First-principles data

r²SCAN run on calcium magnesium nitride (#164) finished: cell volume (5 atoms) = 65.39 Å³
PBE run on Co6SiBi4 (P63/mmc) finished: unit cell volume (Z = 2) = 385.0 Å³